DFT results

Within PBEsol, Nb3Cu (P4/nmm) is found to have a volume of the unit cell (Z = 2) of 129.2 Å³ and a volume per atom of 16.15 Å³.

Tl2WBr6 (Fm-3m) was studied in BEEF-vdW, where its conventional cell volume equals 1229 Å³ and its number of formula units Z equals 4.

Within LDA, the cesium cadmium lead bromide Cs$_{2}$CdPbBr$_{6}$ (P4/mmm, #123) is found to have a unit cell volume (10 atoms) of 351.3 Å³.

Ba4Sb2S (I4/mmm) was studied in HSE06, where its unit cell volume equals 610.9 Å³ and its number of atoms in the cell equals 14.

Within r2SCAN, the thallium gold telluride TlAuTe (Pbca, #61) is found to have a unit cell volume of 760.8 Å³ and a number of atoms in the cell of 24.

Co6O7 (C2/m) was studied in r2SCAN+U+rVV10, where its volume of the conventional unit cell equals 270.4 Å³, its number of formula units Z equals 2 and its volume per atom equals 10.40 Å³.

Within PET-OMAD-S (machine-learned potential), the W-Mo-Al compound WMo$_{2}$Al (P4$_{2}$/mmc, #131) is found to have a conventional cell volume of 119.9 Å³, a number of atoms in the cell of 8 and a volume per atom of 14.99 Å³.

copper aluminum selenide (P4$_{2}$/m, #84) was studied in r2SCAN, where its volume of the unit cell equals 211.1 Å³ and its number of formula units Z equals 2.

Zn$_{2}$Sn$_{2}$P$_{3}$Sb (P1, #1) was studied in SevenNet-0 (machine-learned potential), where its cell volume equals 201.6 Å³ and its number of formula units Z equals 1.

the zirconium zinc antimonide Zr$_{5}$ZnSb$_{2}$ (I4/mcm, #140) was studied in r2SCAN, where its cell volume V equals 684.2 Å³, its number of atoms in the cell equals 32 and its volume per atom equals 21.38 Å³.

the Ta-W compound Ta$_{3}$W (P2/m, #10) was studied in PBEsol, where its volume of the conventional unit cell equals 68.25 Å³ and its number of atoms in the cell equals 4.

Within r2SCAN, Sc3PdGa2AlGe2 (Amm2) is found to have a unit cell volume (18 atoms) of 313.4 Å³.

BiSc$_{3}$Ge$_{6}$Se$_{12}$ (C2/m, #12) was studied in r2SCAN+rVV10, where its conventional cell volume (Z = 2) equals 1072 Å³.

ScHf2NbO8 (I-4m2) was studied in PBEsol, where its cell volume V (Z = 2) equals 306.8 Å³.

Within PET-OMAD-S (machine-learned potential), diamond-cubic Ge (Fd-3m) is found to have a unit cell volume (8 atoms) of 182.4 Å³.

Within r2SCAN+rVV10, the tin antimonide Sn$_{3}$Sb$_{4}$ (R$\bar{3}$m, #166) is found to have a conventional cell volume (hexagonal axes) of 1227 Å³ and a number of formula units Z of 6.